Crystal; Symmetry; Theory; Result
rhombohedral Pt5SbTe4; No. 160; DFT-r2SCAN; "volume of the conventional unit cell (hexagonal axes) 718.5 Å³; number of formula units Z 3"
rhombohedral Sc2LuAlO6; No. 146; MACE-MPA-0 (machine-learned potential); volume of the conventional unit cell (hexagonal axes, Z = 3) 341.9 Å³
MgCrAlO4; Imma; DFT-HSE06; "volume of the conventional unit cell 274.1 Å³; number of atoms in the cell 28"
Co2AsTe2; P63/mmc; r2SCAN+rVV10; volume of the conventional unit cell (Z = 2) 189.4 Å³
double perovskite Ba2ScTaO6; No. 225; r2SCAN+rVV10; "volume of the conventional unit cell (Z = 4) 553.6 Å³; volume per atom 13.84 Å³"
orthorhombic Ti3PtP2; No. 62; r2SCAN+rVV10; volume of the conventional unit cell (24 atoms) 363.6 Å³
orthorhombic Ca6MgNi2; No. 71; DFT-r2SCAN; volume of the conventional unit cell (36 atoms) 1072 Å³
CeTe; Pm-3m; DFT-PBE; volume of the conventional unit cell (Z = 1) 58.50 Å³
tetragonal LaRu2Si2; No. 139; DFT-r2SCAN; "volume of the conventional unit cell (10 atoms) 178.8 Å³; volume per atom 17.88 Å³"
Ba4Bi2O; I4mm; DFT-HSE06; "volume of the conventional unit cell 526.5 Å³; number of atoms in the cell 14"
cubic FeCo2Ni; No. 225; DFT-r2SCAN; "volume of the conventional unit cell (Z = 4) 177.4 Å³; volume per atom 11.09 Å³"
monoclinic InAl3N4; No. 6; DFT-PBEsol; "volume of the conventional unit cell 92.89 Å³; number of atoms in the cell 8"
monoclinic Cu2SiS3; No. 9; DFT-r2SCAN; "volume of the conventional unit cell 418.1 Å³; number of atoms in the cell 24"
A15 Ti3Ir; Pm-3n; DFT-r2SCAN; volume of the conventional unit cell (Z = 2) 124.7 Å³
rhombohedral Cd2GeI6; No. 166; r2SCAN+rVV10; "volume of the conventional unit cell (hexagonal axes, Z = 3) 967.4 Å³; volume per atom 35.83 Å³"
triclinic Rh7Te10; No. 2; DFT-r2SCAN; "volume of the conventional unit cell (Z = 2) 772.5 Å³; volume per atom 22.72 Å³"
hexagonal RbCsSc2Se4; No. 187; DFT-PBEsol; volume of the conventional unit cell (8 atoms) 218.9 Å³
orthorhombic PdSnIn2; No. 65; optB88-vdW; volume of the conventional unit cell (Z = 2) 204.0 Å³
tetragonal Cs2NiI2Br4; No. 139; r2SCAN+rVV10; volume of the conventional unit cell (Z = 2) 611.6 Å³
monoclinic HgZn3SSe3; No. 8; Stillinger-Weber (force field); "volume of the conventional unit cell 373.2 Å³; number of formula units Z 2; volume per atom 23.33 Å³"
Ti; P6/mmm; DFT (LDA); volume of the conventional unit cell (3 atoms) 47.45 Å³
Cd2Hg3Se2Te3; Cm; DFT-r2SCAN; "volume of the conventional unit cell 656.1 Å³; number of formula units Z 2"
MgAgBi; P4/nmm; rMS-RPBEl; volume of the conventional unit cell (Z = 2) 143.0 Å³
CdZnSe2; P-3m1; optB88-vdW; "volume of the conventional unit cell (8 atoms) 202.2 Å³; volume per atom 25.27 Å³"
trigonal Cd6S5Se; No. 156; optB88-vdW; volume of the conventional unit cell (12 atoms) 320.8 Å³
rhombohedral Ca6Zn2As2Se5; No. 166; r2SCAN+rVV10; "volume of the conventional unit cell (hexagonal axes) 1080 Å³; number of formula units Z 3; volume per atom 24.00 Å³"
VCl2; Fm-3m; PET-OMat-S (machine-learned potential); "volume of the conventional unit cell (Z = 4) 242.2 Å³; volume per atom 20.18 Å³"
cubic ScNi3; No. 221; PET-OMat-S (machine-learned potential); "volume of the conventional unit cell 50.71 Å³; number of formula units Z 1"
trigonal Na2ThAs2; No. 164; PBEsol+SOC; "volume of the conventional unit cell 129.0 Å³; number of formula units Z 1"
Sr3ZrFe2O9; P4/mmm; SevenNet-l3i5 (machine-learned potential); volume of the conventional unit cell (Z = 1) 195.7 Å³
orthorhombic CaPdO3; No. 63; SG4; volume of the conventional unit cell (20 atoms) 222.0 Å³
trigonal Hf2Ta3N4; No. 164; r2SCAN-L; volume of the conventional unit cell (Z = 1) 108.1 Å³